DFT results

| crystal | space group | case | functional | remark | theoretical bandgap energy [eV] | experiment |
|---|---|---|---|---|---|---|
| YFeB | P4/nmm | - | LDA | - | 0.00 | - |
| GeSnO₄ | #9 | - | HSE06 | - | 4.41 | - |
| Ba2CaS3 | Immm | on the lattice of Ba2SrS3 | HSE06 | - | 3.16 | - |
| MgCd4S5 | I-4 | - | HSE06 | - | 2.59 | - |
| ZrGeₓSi₁₋ₓO₄ (x = 0.9) | #88 | random alloy | HSE06 | - | 5.80 | - |
| Sr2IrTaO6 | C2/m | - | HSE06 | - | 3.11 | - |
| Cd₂ZnS₂Se | #1 | - | LDA | - | 0.25 | - |
| PdLaTe | #187 | - | HSE12 | - | 0.00 | - |
| Li₄Na₂PSb | #25 | - | QSGW | - | 1.80 | - |
| FeSc₃C₄ | #71 | - | r2SCAN | - | 0.00 | band gap = 0 eV (a metal, no gap) |
| AgNb2F11 | Ibam | - | HSE06 | - | 4.13 | - |
| AuCu8 | I4/mmm | (100) surface, 11.6 Å film | HSE06 | - | 0.00 | - |
| SnAlMo₆ | #200 | - | TM | - | 0.00 | - |
| K4Sm3TbTe8 | R-3m | - | HSE06 | 4f levels left out | 1.86 | - |
| Ba₂GeN₂ | #64 | - | HSE06 | - | 0.00 | - |
| AuAgCl₄ | #15 | - | HSE06 | - | 1.78 | - |